## GaP, antimony interstitial migration, zinc-blende, q=+1
RPA+ on HSE06's orbitals results
migration barrier (in all three dimensions): 1.18 eV

## Bi<sub>2</sub>CuO<sub>4</sub> (P4/ncc), oxygen interstitial migration, ion charge: -2, path: the easiest
r2SCAN on a learned potential's paths results
migration barrier: 1.00 eV

## ordered Si<sub>0.5</sub>Ge<sub>0.5</sub>, fluorine interstitial migration, ordered zinc-blende, q=-1
RPA+ on r2SCAN's orbitals results
remark: not checked against measurements
migration barrier (in all three dimensions): 0.93 eV

## TiO2, C migration by the interstitial mechanism, rutile, charge +4
RPA+ on r2SCAN's orbitals results
remark: this method missed its lab check
migration barrier (along [0 0 1]): 0.88 eV

## ordered Hf<sub>0.5</sub>Zr<sub>0.5</sub>O<sub>2</sub> (Pc), titanium interstitial migration, ordered ferroelectric, q=+4
DFT-r2SCAN results
remark: The lowest form's or the saddle's largest moves, in the smaller cell and then in HSE06, add up to over 0.8 Å, so HSE06's value is less sure
migration barrier (along [1 0 0]): 2.68 eV
upper bound on the migration barrier (within the (0 1 0) plane): 3.18 eV
upper bound on the migration barrier (in all three dimensions): 3.22 eV

## LiTaO<sub>3</sub> (R3c), chlorine interstitial migration, rhombohedral, q=-1
DFT-HSE06 results
remark: In r2SCAN another form that isn't compact lies up to 0.3 eV below the one that the barrier counts from
migration barrier (in all three dimensions): 1.02 eV

## ZrSiO4 (I41/amd), Cl migration by the interstitial mechanism, zircon-type, charge +1
DFT-r2SCAN results
migration barrier (along [0 0 1]): 0.32 eV
upper bound on the migration barrier (in all three dimensions): 0.80 eV

## SiC, silicon-vacancy-assisted migration of silicon-site germanium, 4H, q=-2, unpaired electrons: 2
DFT-HSE06 results
remark: this method missed its lab check
migration barrier (within the (0 0 1) plane): 3.05 eV

## Sc<sub>2</sub>O<sub>3</sub> (Ia-3), scandium-vacancy-assisted migration of scandium-site beryllium, bixbyite, q=-4
DFT-r2SCAN results
remark: The guest and the vacancy have formal charges of one sign, so they may repel, and be kept together only by the definition
migration barrier (in all three dimensions): 2.32 eV

## Si, silicon-vacancy-assisted migration of silicon-site oxygen, diamond-cubic, q=0, unpaired electrons: 2
RPA+ on r2SCAN's orbitals results
remark: If the spin changes on the way, to 0 unpaired electrons, the barrier in r2SCAN could be as low as 1.97 eV; If the spin changes on the way, to 0 unpaired electrons, the barrier in HSE06 could be as low as 2.16 eV; In r2SCAN, in the smaller cell, this record's own spin lies at only 1.89 eV at the highest saddle of the path with 0 unpaired electrons; The program warned of lost_moment; this method missed its lab check
migration barrier (in all three dimensions): 2.26 eV

## Si3N4, He migration by the interstitial mechanism, β-phase, charge 0
RPA+ on HSE06's orbitals results
remark: In this method r2SCAN's two structures are level within 0.03 eV, so they probably aren't its own minimum and saddle, and its own barrier may be higher; this method missed its lab check
migration barrier (along [0 0 1]): 0.00 eV

## LaAlO<sub>3</sub> (R-3c), lithium interstitial migration, rhombohedral, q=+1
DFT-r2SCAN results
migration barrier (in all three dimensions): 0.66 eV

## Al<sub>2</sub>O<sub>3</sub> (R-3c), copper interstitial migration, corundum, q=+2, unpaired electrons: 1
DFT-r2SCAN results
migration barrier (in all three dimensions): 2.09 eV

## GaSb (F-43m), nickel interstitial migration, zinc-blende, q=0
DFT-HSE06 results
migration barrier (in all three dimensions): 0.42 eV

## TiN (Fm-3m), nitrogen-vacancy-assisted migration of nitrogen-site carbon, rock-salt
DFT-r2SCAN results
migration barrier (in all three dimensions): 4.54 eV
top of the highest hop in which the guest moves: 4.54 eV

## Ge (Fd-3m), Au migration by the interstitial mechanism, diamond-cubic, charge +1
DFT-HSE06 results
migration barrier (in all three dimensions): 0.15 eV

## Ru (P6<sub>3</sub>/mmc), ruthenium-vacancy-assisted migration of ruthenium-site nickel, hcp
DFT-r2SCAN results
migration barrier (in all three dimensions): 2.10 eV
top of the highest hop in which the guest moves: 1.75 eV
activation energy of diffusion: 4.84 eV
vacancy formation energy: 2.89 eV
solute-vacancy binding energy (positive if they attract): 0.16 eV

## BN, palladium interstitial migration, zinc-blende, q=0
RPA+ on HSE06's orbitals results
remark: HSE06's own value at that k-point differs by 0.30 eV from that with the cell's usual sampling, so the defect's levels disperse or its state differs; this method missed its lab check
migration barrier (in all three dimensions): 2.25 eV

## In<sub>2</sub>O<sub>3</sub>, indium-vacancy-assisted migration of indium-site calcium, bixbyite, q=-4
DFT-HSE06 results
remark: The guest and the vacancy have formal charges of one sign, so they may repel, and be kept together only by the definition; this method missed its lab check
migration barrier (in all three dimensions): 2.17 eV

## HfO2, Cu migration by the interstitial mechanism, polar orthorhombic, charge +2, unpaired electrons: 1
DFT-r2SCAN results
remark: this method missed its lab check
migration barrier (along [0 0 1]): 1.83 eV

## MoS2, Zn migration by the interstitial mechanism, bulk 2H, charge 0
CCSD(T) embedded in RPA+ results
remark: The program warned of gap_may_close; this method missed its lab check
migration barrier (within the (0 0 1) plane): 0.95 eV

## ZnSe (F-43m), zinc-vacancy-assisted migration of zinc-site copper, zinc-blende, q=-2, unpaired electrons: 1
DFT-HSE06 results
migration barrier (in all three dimensions): 1.36 eV
top of the highest hop in which the guest moves: 0.93 eV

## Ba3SiO5 (I4/mcm), Ba migration by the vacancy mechanism, charge: 2, path: the easiest
r2SCAN on a learned potential's paths results
migration barrier: 1.35 eV

## ZrO2 (P21/c), Sn migration by the vacancy mechanism, monoclinic, on Zr's site, paired with a vacancy of Zr, charge -4
DFT-HSE06 results
migration barrier (along [0 0 1]): 2.41 eV
top of the highest hop in which the guest moves: 2.41 eV